Within r²SCAN+U, K2NiVBr6 [P2_1/c] is found to have a volume of the unit cell (Z = 2) of 549.8 Å³.
Cs8BiTa7Si8S40 [P1] was studied in HSEsol, where its unit cell volume equals 1665 Å³ and its number of formula units Z equals 1.
Within r²SCAN+SOC, Ca4As2BrI [R-3m] is found to have a unit cell volume (hexagonal axes) of 712.2 Å³ and a number of formula units Z of 3.
Sn2AlBiO6 [Fm-3m] was studied in SevenNet-l3i5 (machine-learned potential), where its conventional cell volume (Z = 4) equals 525.2 Å³.
CoNi5S8 [F-43m] was studied in DFT (PBEsol), where its cell volume V equals 797.9 Å³ and its number of formula units Z equals 4.
Within r²SCAN+rVV10, TiNbSe4 [P2/m] is found to have a volume of the unit cell of 132.4 Å³, a number of atoms in the cell of 6 and a volume per atom of 22.06 Å³.
Within DFT (PBEsol), Ru2NiCu [R-3m] is found to have a volume of the conventional unit cell (hexagonal axes, 12 atoms) of 147.8 Å³.
Within r²SCAN+rVV10, Rb3TlU2Te6 [C2/m] is found to have a volume of the conventional unit cell of 943.4 Å³ and a number of formula units Z of 2.